First-principles data

r²SCAN run on zinc metaborate (ZnB2O4) (I-4, tetragonal) finished: net magnetic moment = 0.00 μB per formula unit
optB86b-vdW run on rubidium tetrachlorocuprate (Rb2CuCl4) (Cmce, orthorhombic) finished: net magnetic moment = 0.00 μB per formula unit
HSEsol run on manganese niobium oxide (Mn4Nb2O9) (P-3c1, trigonal) (remark: in its own antiferromagnetic order) finished: net magnetic moment = 0.00 μB per formula unit
AM05 run on Co3GeSi (Cmcm) (remark: another spin order may be lower) finished: net magnetic moment = 1.25 μB per formula unit
r2SCAN+U+rVV10 run on copper magnesium oxide (CuMg2O3) (P4/nmm, tetragonal) finished: net magnetic moment = 0.00 μB per formula unit
r2SCANh run on yttrium scandium indium sulfide (YSc7In24S48) (R3, rhombohedral) finished: net magnetic moment = 0.00 μB per formula unit
r2SCAN+U run on V2OF5 (C2) (remark: the magnetic order is undecided) finished: net magnetic moment = 3.00 μB per formula unit
GGA-PBE run on calcium niobium oxide (CaNb2O4) (Pnnm, orthorhombic) finished: net magnetic moment = 0.00 μB per formula unit
HSE run on nickel niobate (NiNb2O6) (P-421m, tetragonal) (remark: another spin order may be lower) finished: net magnetic moment = 2.00 μB per formula unit
r²SCAN run on ScMnCu4In2 (P4/mmm) finished: net magnetic moment = 3.99 μB per formula unit
r2SCAN+U run on cesium lithium manganese oxide (CsLiMnO3) (Cmcm, orthorhombic) finished: net magnetic moment = 0.00 μB per formula unit
r²SCAN run on CsCuH2 (I4/mcm) finished: net magnetic moment = 0.00 μB per formula unit
r2SCAN+rVV10 run on Tl2UGeSe4 (P2/m, monoclinic) finished: net magnetic moment = 0.00 μB per formula unit
r²SCAN run on Y5CoHg4 (P4/mmm) (remark: doubtful; another spin order may be lower) finished: net magnetic moment = 0.68 μB per formula unit
r²SCAN run on triclinic magnesium pyrovanadate finished: net magnetic moment = 0.00 μB per formula unit
GGA-PBEsol run on W-Cr-Fe compound W2CrFe (Fm-3m, cubic) (remark: another spin order may be lower) finished: net magnetic moment = 1.69 μB per formula unit
r²SCAN run on Mn-Pd-Sn compound Mn5Pd6Sn (P2/m, monoclinic) finished: net magnetic moment = 0.00 μB per formula unit
r²SCAN run on Ta-Mo-Ni compound Ta12Mo2Ni5 (F222, orthorhombic) finished: net magnetic moment = 1.46 μB per formula unit
r2SCAN+rVV10 run on gadolinium iridium bromide (Gd11Ir3Br15) (P63/m, hexagonal) finished: net magnetic moment = 0.00 μB per formula unit
r²SCAN run on copper magnesium titanium sulfide (Cu2MgTiS4) (P-42m, tetragonal) finished: net magnetic moment = 0.00 μB per formula unit
r²SCAN run on FeV4S8 (P63/mmc) finished: net magnetic moment = 0.00 μB per formula unit
r²SCAN run on nickel germanide (Ni7Ge) (P-6m2, hexagonal) finished: net magnetic moment = 3.87 μB per formula unit
r2SCAN+U run on Gd15MgTi15SiO48 (P1, triclinic) finished: net magnetic moment = 90.00 μB per formula unit
r2SCAN+rVV10 run on SrPt5 (P6/mmm) finished: net magnetic moment = 0.00 μB per formula unit